Computed values

tetragonal Cu₈Ge₂S₉ (I-4m2) was studied in r2SCAN, where its D_calc equals 4.59 g/cm³, its formation energy with respect to competing phases equals 144 meV/atom, its atomization energy per atom equals 3.70 eV atom⁻¹ and its total DOS at the Fermi energy equals 0.42 per eV per atom.
Within PBEsol, hexagonal LaCuCd (P-62m) is found to have a D_calc of 7.80 g/cm³ and a total DOS at the Fermi energy of 0.91 per eV per atom.
tetragonal LiNbO₃ (I4mm) was studied in r2SCAN, where its D_calc equals 3.39 g/cm³ and its atomization energy per atom equals 6.04 eV atom⁻¹. As measured, LiNbO3 (trigonal 3m, R3c) has a density of 4.64 g/cm³ (single crystal).
Within r2SCAN+U, NiCrO3 (P-1) is found to have a D_calc of 5.50 g/cm³ and a formation energy with respect to competing phases of 41 meV/atom.
trigonal Mo₃Ru₃H₄ (P3m1) was studied in r2SCAN, where its D_calc equals 10.43 g/cm³, its formation energy with respect to competing phases equals -6 meV/atom, its atomization energy per atom equals 4.54 eV atom⁻¹ and its total DOS at the Fermi energy equals 0.42 per eV per atom.
Within r2SCAN+rVV10, rhombohedral ZrBrCl (R3m) is found to have a D_calc of 4.95 g/cm³, a formation energy with respect to competing phases of 3 meV/atom and an atomization energy per atom of 4.69 eV atom⁻¹.
Within r2SCAN, tetragonal YMn₆AlSi₅ (P4mm) is found to have a D_calc of 5.47 g/cm³, a formation energy with respect to competing phases of 72 meV/atom, an atomization energy per atom of 4.26 eV atom⁻¹ and a total DOS at the Fermi energy of 0.47 per eV per atom.
cubic Ba₃SbBr₃ (Pm-3m) was studied in r2SCAN+rVV10, where its D_calc equals 4.19 g/cm³, its formation energy with respect to competing phases equals 69 meV/atom and its atomization energy per atom equals 4.06 eV atom⁻¹.
Al2TeO6 (R3) was studied in r2SCAN, where its D_calc equals 4.99 g/cm³, its formation energy with respect to competing phases equals 144 meV/atom and its atomization energy per atom equals 5.18 eV atom⁻¹.
rhombohedral Mn₂TiO₄ (R3m) was studied in r2SCAN+U, where its D_calc equals 4.49 g/cm³. Experimentally, Mn2TiO4 (β, cubic spinel, Fd-3m) has a density of 4.506 g/cm³ (X-ray density).
tetragonal RbCr₂BrCl₄ (P4/mmm) was studied in PBE, where its D_calc equals 2.32 g/cm³ and its atomization energy per atom equals 3.21 eV atom⁻¹.
Within PBE, YSc5Ni2 (P21/m) is found to have a D_calc of 4.15 g/cm³, a formation energy with respect to competing phases of 13 meV/atom, an atomization energy per atom of 4.56 eV atom⁻¹ and a total DOS at the Fermi energy of 1.19 per eV per atom.
tetragonal ScVH₄ (P4/mmm) was studied in r2SCAN, where its D_calc equals 3.63 g/cm³, its formation energy with respect to competing phases equals 13 meV/atom, its atomization energy per atom equals 3.51 eV atom⁻¹ and its total DOS at the Fermi energy equals 0.11 per eV per atom.
Within r2SCAN, Cs2SrTa2O7 (C2/c) is found to have a D_calc of 5.97 g/cm³ and an atomization energy per atom of 6.10 eV atom⁻¹.
Within r2SCAN, tetragonal ThAu₂Si₂ (I4/mmm) is found to have a D_calc of 11.82 g/cm³, a formation energy with respect to competing phases of 2 meV/atom, an atomization energy per atom of 5.00 eV atom⁻¹ and a total DOS at the Fermi energy of 0.29 per eV per atom.
CaZrO2 (P63/mmc) was studied in PBE, where its D_calc equals 5.32 g/cm³, its formation energy with respect to competing phases equals 109 meV/atom and its atomization energy per atom equals 6.29 eV atom⁻¹.